Simulation summary

amorphous Ga0.8Ho0.2O1.5 on GaN by r²SCAN with hybrid band edges (remark: a learned potential made the glass; this method failed a lab check: barrier for electrons; 4f levels left out) → conduction band offset (Ga$_{0.8}$Ho$_{0.2}$O$_{1.5}$ relative to GaN) 0.609 eV
La$_2$Pd$_3$TiGe$_4$ (C222), substitutional Cd on the Pd site (Cd$_\text{Pd}$) (5-fold site), site fraction 1/9 by optB88-vdW → electronic density of states near the Fermi level (within about 0.4 eV) 0.491 states/eV per atom
Ac$_2$SF$_4$ (R$\bar{3}$m) by r2SCAN meta-GGA → mean Ac Bader volume 21.1 Å3, mean S Bader volume 31.0 Å3, mean F Bader volume 12.9 Å3
Ba$_4$Sr$_5$Ir (I4/mmm) by r2SCAN meta-GGA → energy above the ground-state hull 36 meV atom⁻¹, cohesive energy 2.51 eV atom⁻¹, mass density 3.60 g/cm³, E$_{form}$ (SOC) -0.074 eV atom⁻¹
CuV$_2$Se$_2$S$_2$ (F$\bar{4}$3m) by r2SCAN meta-GGA → volume 18.3 Å³ per atom
Al2SbAs (I-42d), (101) surface, ending in half a plane of Sb over Al, from the bulk band edges by HSE06 hybrid DFT → surface ionization energy 5.21 eV
TaOBrCl$_2$ (C2/m) by r²SCAN+rVV10 → energy above the ground-state hull 0.0 meV atom⁻¹, cohesive energy 5.00 eV atom⁻¹, mass density 4.89 g/cm³, E$_{form}$ (SOC) -1.937 eV atom⁻¹
LaHf4N6 (Cmcm) by r2SCAN meta-GGA → lightness (L*) 49, colour parameter a* -2, b* -12, C* 12